Simulation summary

## Tb6Er2YSc3 (#12)
DFT-r2SCAN results
formation energy relative to the convex hull: 77 meV atom⁻¹
Fermi-level density of states: 1.39 per eV per atom
bare Sommerfeld coefficient: 39.2 mJ/(mol K²)
mass density: 6.89 g/cc
non-4f contribution to the total magnetic moment: 0.86 μB per formula unit

## MnMo (#129), using the MnCr cell parameters
PBEsol+DMFT results
electronic specific heat coefficient: 9.780 mJ/(mol K²)